Calculated properties

crystal	symmetry	system	method	remark	result
InGaZnO4 (IGZO)	P2/m	oxygen divacancy (VO–VO), an ordered alloy	DFT-HSE06	v_O–v_O(+4) may not be converged	net spin moment (charge +4) 0 μB
4H-silicon carbide	-	vacancy-O pair (V(Si)–O(i))	DFT-HSE06	v_Si–O_i(-2) can rearrange into a lower defect; v_Si–O_i can rearrange into a lower defect	net spin moment (charge -2) 0 μB
m-hafnia	-	N-Sc pair (NO–ScHf)	DFT-HSE06	-	net spin moment (charge +1) 1 μB; net spin moment (charge -2) 0 μB
wurtzite gallium nitride	-	Al-F pair (AlGa–FN)	DFT-HSE06	-	net spin moment (charge +2) 0 μB; net spin moment (charge 0) 0 μB